DFT results

ZrV2F8 (space group C2/m) by r2SCAN+U -> hole mass parallel to the c-axis 2.6 m_0, mh* (∥ b) 43 m_0
Na3La2(BO3)3 (space group Amm2) by r2SCAN -> hole mass along the a-axis 2.8 m_0, mh* (∥ b) 6.9 m_0, hole mass parallel to the c-axis 14 m_0
Ac2ZnCoO6 (space group R-3) by r2SCAN+U -> effective mass of holes in the a–b plane 1.3 m_0, hole mass parallel to the c-axis 1.1 m_0
Fr2CuMnCl6 (space group I4/mmm) by r2SCAN+U+rVV10 -> effective mass of holes in the a–b plane 1.7 m_0, hole mass parallel to the c-axis 0.52 m_0
NiV3(PO4)6 (space group P1) by r2SCAN+U -> hole mass 16° off the (010) normal 3.3 m_0, effective mass of holes at 7° to the c-axis 5.6 m_0, hole effective mass at 17 degrees from the crystallographic a direction 12 m_0
Tl4PuSe4 (space group C2/m) by r2SCAN+rVV10 -> hole effective mass at 6 degrees from the crystallographic a direction 0.70 m_0, mh* (∥ b) 0.72 m_0, valence-band hole effective mass at an angle of 6° to the reciprocal axis c* 2.3 m_0
C15H13BrO4 (space group P-1) by r2SCAN+rVV10 -> hole effective mass at 13° from [10−1] 9.3 m_0, effective mass of holes at 11° to the b-axis 28 m_0, mh at 25° to the (100) plane normal 36 m_0
anti-CdCl2-type Cs2O (space group R-3m) by r2SCAN+rVV10 -> effective mass of holes in the a–b plane 3.0 m_0, hole mass parallel to the c-axis 2.9 m_0
Cs2La4Cu4S9 (space group C2/m) by r2SCAN+rVV10 -> hole mass along the a-axis 0.95 m_0, mh* (∥ b) 1.5 m_0
C13H13NO4 (space group P-1) by r2SCAN+rVV10 -> hole effective mass at 10° from [101] 28 m_0
C3H4KN7O (space group P21) by r2SCAN+rVV10 -> hole effective mass at 10° from [101] 3.9 m_0, hole effective mass at 30° from [10−1] 6.2 m_0
KTlAgCl6 (space group C2) by r2SCAN+rVV10 -> mh* (∥ b) 5.0 m_0, valence-band hole effective mass at an angle of 10° to the reciprocal axis c* 33 m_0, hole effective mass at 10 degrees from the crystallographic a direction 43 m_0
Cd3UO6 (space group R-3) by r2SCAN -> effective mass of holes in the a–b plane 3.9 m_0, hole mass parallel to the c-axis 8.4 m_0
YInSeS (space group P-6m2) by r2SCAN+rVV10 -> effective mass of holes in the a–b plane 0.48 m_0, hole mass parallel to the c-axis 0.17 m_0
Ba4SbTe2I (space group P2/m) by r2SCAN+rVV10 -> mh* (∥ b) 0.26 m_0, hole effective mass at 2° from [101] 0.87 m_0, hole effective mass at 2° from [10−1] 3.2 m_0
potassium bromoplatinate (space group C2/m) by r2SCAN+rVV10 -> mh at 12° to the (100) plane normal 1.8 m_0, mh* (∥ b) 2.0 m_0, effective mass of holes at 12° to the c-axis 2.2 m_0